First-principles data

Compound, Space group, Functional, 50 K vibrational entropy [J/(mol K)], 100 K vibrational entropy [J/(mol K)], 200 K vibrational entropy [J/(mol K)], 298 K vibrational entropy [J/(mol K)], 600 K vibrational entropy [J/(mol K)], 1000 K vibrational entropy [J/(mol K)]
Ba3ZnON2, P4/mmm, r2SCAN meta-GGA, 35.7, 95.9, 184.8, 245.0, 360.5, 448.0
MgIrF6, P312, r2SCAN meta-GGA, 12.8, 46.4, 119.2, 179.2, 303.2, 402.4
Cd2TeSe, P-4m2, r2SCAN+rVV10, 38.8, 83.6, 144.0, 182.0, 250.4, 301.2
TlScTe2, R-3m, r2SCAN+rVV10, 40.8, 89.2, 151.2, 189.6, 258.4, 309.2